Calculated properties

hybrid DFT (HSE06) run on orthorhombic yttrium oxytungstate (Pbcn) finished: formation energy = -3.1 eV per atom; vs observed: Y2WO6 (P2/c): formation enthalpy = -2929 kJ/mol
DFT (r2SCAN) run on monoclinic BaSn2F6 (C2/c) finished: bulk over shear modulus = 2.23, longitudinal sound speed = 2.96 km/s, transverse sound speed = 1.57 km/s, mean sound speed = 1.75 km/s, Debye temperature = 202 K, minimum lattice thermal conductivity = 0.51 W/(m K)
hybrid DFT (HSE06) run on monoclinic BaAgFeF7 (Cc) finished: sizes of the largest moments within atomic spheres (Fe) = 4.07 μB, sizes of the largest moments within atomic spheres (Ag) = 0.61 μB, sizes of the largest moments within atomic spheres (F) = 0.12 μB
r²SCAN+rVV10 run on KCu2SiSe4 (I-42m) finished: bulk modulus = 49 GPa
r²SCAN+U run on triclinic SrV4O10 (P-1) (remark: the magnetic order is undecided) finished: largest atomic moment = 0.66 μB, magnetisation = 0.12 T, lead of parallel spins over the best other order = 0.0 meV per magnetic atom
r²SCAN+U run on orthorhombic NiV2(NH3)2O6 (Pnma) finished: energy above hull = 22 meV/atom, density = 2.59 g/cm³
DFT (r2SCAN) run on Nb5Se4 (I4/m), +2.25% shear strain between [001] and [100] finished: mean distance to the nearest neighbour = 2.640 Å, shortest distance from Nb to its first shell of neighbours = 2.613 Å, longest distance from Nb to its first shell of neighbours = 2.899 Å
DFT (r2SCAN) run on orthorhombic Mg5RhIr2 (Pbam) finished: calculated band gap = 0.0 eV